compound	symmetry	theory	result
intermetallic Ca₂Pt₄Al₃Sn	P4̄m2	r2SCAN meta-GGA	unit-cell volume 195.3 Å³; number of atoms in the cell 10
Pt2Cu	P63/mmc	r2SCAN-L	cell volume (Z = 2) 87.49 Å³; volume per atom 14.58 Å³
Ta2PdSb3	P-4m2	r2SCAN-L	volume of the conventional unit cell (6 atoms) 123.4 Å³
intermetallic CrPd₁₂Au₃	P4/mmm	r2SCAN meta-GGA	unit cell volume 245.3 Å³; number of atoms in the cell 16
SnCdCuAgSe₄	I4̄	MACE-MPA-0 (machine-learned potential)	cell volume (Z = 2) 435.5 Å³; volume per atom 27.22 Å³
MgGeZn₂SO₃	Pmm2	r2SCAN meta-GGA	unit cell volume 131.7 Å³; number of atoms in the cell 8
sulvanite-type copper tantalum selenide	-	DFT-LDA	unit cell volume 168.5 Å³; number of atoms in the cell 8; volume per atom 21.07 Å³
NaCo3O6	C2/m	r2SCAN+rVV10	unit cell volume (20 atoms) 219.8 Å³
intermetallic Hf₂PtNi	Amm2	GGA-PBEsol	unit-cell volume (Z = 2) 137.2 Å³
Ti₃CN	R3m	GGA-PBEsol	unit-cell volume (hexagonal axes) 169.9 Å³; number of formula units Z 3
zircon-type lutetium vanadate	-	HSE06 hybrid DFT	cell volume (Z = 4) 309.6 Å³; volume per atom 12.90 Å³
calcium subnitride	R3̄m	GGA-PBE	conventional cell volume (hexagonal axes, Z = 3) 216.5 Å³; volume per atom 24.05 Å³